{"formula": "KSmS2", "sg": "#166", "xc": "a thermal average over PBEsol's bands (fitted to HSE06's)", "electron conductivity mass m*c from the HSE06 band structure [m0]": 0.567}